- CaLa2Cu (P4mm): r²SCAN volume-normalised absorption cross-section of a small spherical particle in water over 400–700 nm 24 μm²/μm³, volume-normalised absorption cross-section of a small spherical particle in water over 700–1350 nm 4.7 μm²/μm³